trigonal Ca₂H₂Te (P3̄m1) | the study of doping limits (r2SCAN, against HSE06's band edges) | Fermi-level limit for hole doping, measured upward from the top of the valence band: 1.61 eV | n-type doping limit below the conduction band minimum: -0.26 eV | larger of the n-type and p-type doping limits: 1.61 eV
orthorhombic Pb₂PdF₆ (Cmce) | r2SCAN+rVV10 | formation energy from the elements: -2.2 eV/atom
monoclinic NdBiO₄ (C2/c) | DFT (r2SCAN) | static k value: 18
Cs2Cu2TiSe4 (P42/mcm) | DFT-PBE | mass density: 4.92 g/cc | decomposition energy (negative if stable): -50 meV atom⁻¹ | cohesive energy: 3.67 eV/atom
trigonal SnSi₅C₆ (P3m1), +1.2% isotropic strain within the (0001) plane | GLLB-SC | calculated Eg^dir: 3.477 eV
NaCl-type SnAs | DFT-PBEsol | calculated VBM–CBM gap: 0.0 eV
Na2HgO2 (I4/mmm) | PBE+D3 | average electron effective mass: 0.53 m_e
Pd2Au2ZnGa3 (P1) | DFT (r2SCAN) | magnetic moment: 0.0 μB/atom
cubic La₆TlPb (Fm3̄m) | DFT (r2SCAN) | mean atomic volume: 33 Å³ per atom
monoclinic Cu₂MgAl₂Te₅ (C2) | r2SCAN with spin-orbit coupling | spin-orbit split-off energy ΔSO (r2SCAN): 0.438 eV | VBM spin splitting (r2SCAN): 3 meV | r2SCAN-calculated Rashba SOC parameter α of the VB edge: 0.19 eV Å | r2SCAN share of the spin texture along one axis near the VBM: 85 % | r²SCAN-calculated overall uniaxial share of spin polarisation at the valence band edge: 75 %
orthorhombic ordered Sn₀.₅Si₀.₅O₂ (Cmmm) | DFT (LDA) | static k value: 13
Ag3Fe2O5 (C2/m) | r2SCAN+U | mass density: 6.67 g/cc | decomposition energy (negative if stable): 27 meV atom⁻¹